Calculated properties

Ru5Ir in P4/mmm; MACE-MPA-0 (machine-learned potential); volume of the unit cell (6 atoms): 84.60 Å³
AlAsGa$_3$P$_3$ in Pmm2, No. 25; hybrid DFT (HSE06); volume of the unit cell: 168.2 Å³; number of formula units Z: 1